Calculated properties

BEEF-vdW gives Hf₂ZrNi₄Ge₂Si₂ [Immm] a conventional cell volume (Z = 2) of 322.8 Å³.
PBE gives NdVO4 [I41/amd] a conventional cell volume (24 atoms) of 356.4 Å³.
r2SCAN predicts that LuScO3 [P63/mmc] has a conventional cell volume of 132.1 Å³ and a number of formula units Z of 2.
r2SCAN+rVV10 gives Rb₂Ga₇Te [R-3m] a conventional cell volume (hexagonal axes, 60 atoms) of 1731 Å³ and a volume per atom of 28.85 Å³.
r2SCAN predicts that NdOBr [P4/nmm] has a conventional cell volume (Z = 2) of 131.9 Å³.
r2SCAN gives MgHfO₃ [P4mm] a conventional cell volume of 68.51 Å³, a number of atoms in the cell of 5 and a volume per atom of 13.70 Å³.
r2SCAN+D3(BJ) gives TaNbWS6 [Cm] a conventional cell volume (18 atoms) of 347.9 Å³ and a volume per atom of 19.33 Å³.
r2SCAN predicts that SnTe₅ [C2] has a conventional cell volume (Z = 2) of 398.0 Å³.
PBEsol+D3(BJ) predicts that Bi₄AsTe₂Se₂Br [Cm] has a conventional cell volume of 587.5 Å³, a number of atoms in the cell of 20 and a volume per atom of 29.38 Å³.
r2SCAN gives Pd4Al3Si [R3] a conventional cell volume (hexagonal axes, 24 atoms) of 341.3 Å³.
PBEsol predicts that Hf2Zr4FeSn2 [Amm2] has a conventional cell volume (Z = 2) of 369.1 Å³.
PBEsol predicts that KLiTe [P4/nmm] has a conventional cell volume of 174.3 Å³ and a number of atoms in the cell of 6.
r2SCAN predicts that SrZnSn3 [I4mm] has a conventional cell volume (10 atoms) of 277.2 Å³ and a volume per atom of 27.72 Å³.
SevenNet-l3i5+D3(BJ) (machine-learned potential) gives LaAgOS [P3m1] a conventional cell volume of 86.32 Å³ and a number of formula units Z of 1.
rSCAN gives simple cubic Bi [Pm-3m] a conventional cell volume (1 atom) of 34.68 Å³.
PBEsol predicts that Mo₄Rh₃Pt [Fmm2] has a conventional cell volume of 460.6 Å³, a number of formula units Z of 4 and a volume per atom of 14.39 Å³.